First-principles data

When monoclinic As4Se2S3 in C2/c is calculated with r2SCAN+rVV10, the As 4s orbital occupancy per atom is 1.8, the arsenic 4s band centre (filled states only, valence band top at zero) is -10.76 eV, the As 4p orbital occupancy per atom is 2.8, the Se 4p orbital occupancy per atom is 4.3, the selenium 4p band centre (filled states only, valence band top at zero) is -2.88 eV and the S 3p orbital occupancy per atom is 4.4. When Ti3Zn2Sn in Cmmm is calculated with DFT-r2SCAN, the Sn 5p orbital occupancy per atom is 3.5 and the barycentre of the filled part of the Sn 5p band referenced to the Fermi energy is -3.54 eV. We ran DFT-r2SCAN on monoclinic Ag3SeS in C2/m and found that its Ag 4d orbital occupancy per atom is 9.8, its barycentre of the filled part of the Ag 4d band referenced to the Fermi energy is -3.69 eV, its Se 4p orbital occupancy per atom is 4.7, its barycentre of the filled part of the Se 4p band referenced to the Fermi energy is -2.72 eV, its S 3p orbital occupancy per atom is 4.9 and its barycentre of the filled part of the S 3p band referenced to the Fermi energy is -2.93 eV. We ran DFT-r2SCAN on Sc5CuGa4 in P4/mmm and found that its Ga 4p orbital occupancy per atom is 2.4 and its barycentre of the filled part of the Ga 4p band referenced to the Fermi energy is -2.61 eV. When triclinic CoTe2I in P-1 is calculated with r2SCAN+rVV10, the Co 3d orbital occupancy per atom is 8.0, the barycentre of the filled part of the Co 3d band referenced to the Fermi energy is -1.66 eV, the Te 5s orbital occupancy per atom is 1.9, the barycentre of the filled part of the Te 5s band referenced to the Fermi energy is -11.53 eV, the Te 5p orbital occupancy per atom is 4.1 and the barycentre of the filled part of the Te 5p band referenced to the Fermi energy is -3.38 eV. When LaRuPF in P4/nmm is calculated with DFT-r2SCAN, the P 3p orbital occupancy per atom is 3.5, the barycentre of the filled part of the P 3p band referenced to the Fermi energy is -4.57 eV, the F 2p orbital occupancy per atom is 5.5 and the barycentre of the filled part of the F 2p band referenced to the Fermi energy is -7.69 eV. We ran DFT-r2SCAN on trigonal SrGeRuO6 in P-31c and found that its Ge 4s orbital occupancy per atom is 0.6, its germanium 4s band centre (filled states only, valence band top at zero) is -7.34 eV, its Ge 4p orbital occupancy per atom is 0.9, its germanium 4p band centre (filled states only, valence band top at zero) is -4.85 eV, its Ru 4d orbital occupancy per atom is 5.4 and its ruthenium 4d band centre (filled states only, valence band top at zero) is -4.64 eV. When orthorhombic Sc2SnSe in Pmmn is calculated with DFT-r2SCAN, the Sc 3d orbital occupancy per atom is 1.8, the barycentre of the filled part of the Sc 3d band referenced to the Fermi energy is -2.42 eV, the Sn 5s orbital occupancy per atom is 1.5, the barycentre of the filled part of the Sn 5s band referenced to the Fermi energy is -7.46 eV, the Sn 5p orbital occupancy per atom is 3.3 and the barycentre of the filled part of the Sn 5p band referenced to the Fermi energy is -1.94 eV.